Simulation summary

Crystal, Symmetry, System, Theory, Remark, Result
BaAl2(P2O7)2, "P-1, triclinic", -, r²SCAN, -, Fröhlich coupling constant α for electrons 3.19; polaron binding energy for electrons 207 meV; electron polaron mass 1.3 m₀; hole–LO-phonon Fröhlich coupling αh 8.52; effective LO phonon energy ħω_LO 62 meV
PrTl, "Pm-3m, cubic", -, r²SCAN, -, bulk resistivity at room temperature 38.0 micro-ohm cm
ZrCu6Al, "P4/mmm, tetragonal", -, r2SCAN+SOC, -, "near-Fermi-level density of states (DOS, window half-width ≈ 0.2 eV) 0.518 states/eV per atom"
AgIn3As2S2, "P-4m2, tetragonal", -, r2SCAN+rVV10, -, "root mean square atomic displacement (S, ∥ c, 298 K) 0.121 angstrom; √⟨u_⊥c²⟩ of S at 298 K 0.130 angstrom"
SrGeF6, "R-3m, rhombohedral", -, GGA-PBEsol, -, single-crystal elastic constant C13 38.23 GPa; single-crystal elastic constant C33 145.6 GPa; single-crystal elastic constant C44 26.50 GPa; Voigt-Reuss-Hill Poisson ratio ν_VRH 0.342; vL (polycrystal) 4.518 km s⁻¹; polycrystalline transverse sound velocity 2.215 km s⁻¹
C24H30B2N2O2, "P-1, triclinic", -, r2SCAN with spin–orbit coupling, -, spin splitting of the valence band 0.00 meV; VB spin-splitting coefficient α 0.00 eV Å; conduction-band spin splitting 0.00 meV; linear spin-splitting coefficient of the conduction band 0.00 eV Å
Ti2Ag, "I4/mmm, tetragonal", "[100] axis strained by +1.5%, remaining dimensions unchanged", MN12-L, -, "near-Fermi-level density of states (DOS, window half-width ≈ 0.2 eV) 0.581 states/eV per atom; ⟨vF⟩ 3.721 10⁵ m/s"
ZrSe3, "P21/m, monoclinic", "(001) surface plane, terminated by 2 Se over Zr, from the bulk band edges", r2SCAN+rVV10, -, conduction band minimum below the vacuum level 4.99 eV
CoPt5Sb, "P4/mmm, tetragonal", -, r²SCAN, -, average volume per atom 16.6 Å3/atom
La2TaIr3, "R-3m, rhombohedral", -, r²SCAN, -, unscreened Drude plasma energy 4.83 eV; lowest principal unscreened plasma frequency 4.62 eV; energy of the lowest-lying plasmon 14.15 eV; solar absorptivity of the opaque material 44 %; visible light transmission (VLT) through a 10 nm film 19 %; hyperbolic spectral bandwidth Δ(ħω) 0.00 eV
GdAg2Si2, "I4/mmm, tetragonal", -, r²SCAN, -, "near-Fermi-level density of states (DOS, window half-width ≈ 0.4 eV) 0.233 states/eV per atom; highest zone-center phonon frequency of the computed cell 471.6 cm-1; largest atomic spin magnetic moment 7.115 μ_B"
Mg2Ir5PtB2, "P4/mbm, tetragonal", -, r²SCAN, -, theoretical fundamental gap including spin–orbit effects 0.00 eV
Er2(C2O4)(HPO3)2·4H2O, P-1, -, r²SCAN, -, bulk modulus B 52 GPa
CdHgSeTe, "Pmc21, orthorhombic", "(010) surface plane, 7.7 Å thick film", BEEF-vdW, -, conduction band minimum below the vacuum level 4.39 eV
MgBe2N2, "P-3m1, trigonal", -, r²SCAN, -, average second-order on-site IFC of Mg atoms 190 N/m; average second-order on-site IFC of Be atoms 240 N/m; average second-order on-site IFC of N atoms 301 N/m
LaCu2GaSi, P4/nmm, -, r²SCAN, -, superconducting critical temperature Tc at μ* = 0.10 0.76 K; superconducting critical temperature Tc at μ* = 0.16 0.12 K
Sr3Al8, "Immm, orthorhombic", -, r²SCAN, -, real part ε1 of the complex permittivity for 633 nm light 2.2; imaginary relative permittivity (2nk) at 633 nm 22
Hf3Ir2PdAl3, "P-62m, hexagonal", -, r²SCAN, -, distance between the nearest palladium and aluminum atoms 2.55 angstrom; distance between the nearest iridium and aluminum atoms 2.71 angstrom; distance between the nearest hafnium and iridium atoms 2.78 angstrom
Ba2Y2CuPtO8, "Pnma, orthorhombic", -, r²SCAN, -, 1D u_rms(Ba) at 298 K 0.083 angstrom; 1D u_rms(Y) at 298 K 0.062 angstrom; 1D u_rms(Cu) at 298 K 0.069 angstrom; 1D u_rms(Pt) at 298 K 0.054 angstrom; 1D u_rms(O) at 298 K 0.086 angstrom
trigonal Ac2O3(0001) covered by fcc Pb(111), -, -, r2SCAN+rVV10, -, shortest interatomic distance across the interface 2.41 angstrom; interface dipole barrier 0.657 eV
LiAgIn2, "Fm-3m, cubic", -, r²SCAN, -, average volume per atom 19.8 Å3/atom
TaRh2Ga, P4/mmm, -, HISS, -, theoretical band gap 0.00 eV
La3YO6, "R-3, rhombohedral", "yttrium-site vacancy (V_Y), Wyckoff site 3a, x = 0, y = 0, z = 0", r2SCAN with HSE06 band edges, further charges may be stable, number of unpaired electrons in the +3 charge state 0.00; number of unpaired electrons in the +2 charge state 1; number of unpaired electrons in the +1 charge state 0.00; number of unpaired electrons in the 0 charge state 1; number of unpaired electrons in the -3 charge state 0.00
TbCoSn2, "P-1, triclinic", -, r²SCAN, -, bare plasma frequency ωpl 1.83 eV; r.m.s. Fermi speed 3.17 ×10⁵ m/s; ρλ 50.1 ×10⁻¹⁶ Ω m²; smallest intraband plasma frequency 1.33 eV; maximum Drude plasma frequency 2.17 eV; ρ × λ (best axis) 37.1 ×10⁻¹⁶ Ω m²
DyMn2, "Cmcm, orthorhombic", -, r²SCAN, -, density of states at the Fermi level 0.80 per eV per atom
Mg2ZnCdSe4, "Cm, monoclinic", +2% (010) biaxial strain, r²SCAN, -, average volume per atom 26.6 Å3/atom
InGaB2As4, P1, "(010) surface, 9.2 Å film", BEEF-vdW, -, valence band maximum below the vacuum level 5.19 eV
Zr3Cr2Ga6, Pmmn, (021) surface, GGA-PBEsol, -, electron work function 3.78 eV
Y2NiGa, P21/m, -, r²SCAN, -, number of 4d electrons per yttrium atom in filled states 2.0; mean energy of the filled yttrium 4d states measured from the Fermi level -1.70 eV; number of 3d electrons per nickel atom in filled states 8.8; mean energy of the filled nickel 3d states measured from the Fermi level -1.76 eV; number of 4s electrons per gallium atom in filled states 1.2; mean energy of the filled gallium 4s states measured from the Fermi level -6.37 eV
PbSn3S4, "Pm, monoclinic", -, r2SCAN+rVV10, -, number of 3p electrons per sulfur atom in filled states 4.6; centroid of the occupied S 3p PDOS (E_VBM = 0) -3.20 eV
CsMgBi, "P213, cubic", -, HSE06 with spin-orbit coupling, -, theoretical band gap 0.38 eV
Li4Cr2Si3O10, "C2/c, monoclinic", -, r2SCAN+U, -, formation energy from the elements -2.62 eV atom⁻¹